Calculated properties

Crystal	Space group	Theory	Product of resistivity and electron mean free path along the least favourable axis [×10⁻¹⁶ Ω m²]
Ga8Mg3	Immm	r2SCAN meta-GGA	31.7